Compound & Symmetry & Functional & Vibrational entropy (50 K) [J/(mol K)] & Vibrational entropy (100 K) [J/(mol K)] & Vibrational entropy (200 K) [J/(mol K)] & Vibrational entropy (298 K) [J/(mol K)] & Vibrational entropy (600 K) [J/(mol K)] & Vibrational entropy (1000 K) [J/(mol K)] \\
\hline
Mg2BN2Cl & #61 & r²SCAN & 7.2 & 28.8 & 75.0 & 114.0 & 198.0 & 268.2 \\
HgMgS2 & #115 & r²SCAN & 27.2 & 56.0 & 104.0 & 138.4 & 204.8 & 254.8 \\
CaMg2TeO6 & R3 & r²SCAN & 6 & 30 & 99 & 164 & 311 & 432 \\
orthorhombic perovskite sodium manganese trifluoride (NaMnF3) & - & r²SCAN+U & 11.5 & 40.5 & 96.5 & 138.5 & 220.5 & 283.0 \\
Na2WTe4O12 & C2/c & r²SCAN & 46 & 133 & 304 & 441 & 728 & 960 \\
SnCa2S4 & #65 & r²SCAN+rVV10 & 16.1 & 58.1 & 141.4 & 202.3 & 318.5 & 406.7 \\
K2MnNb6Cl18 & R-3 & r²SCAN+U & 94 & 286 & 624 & 864 & 1315 & 1652 \\
Cs2GeSe4 & #12 & r²SCAN+rVV10 & 75.6 & 156.1 & 260.4 & 326.2 & 445.2 & 534.1 \\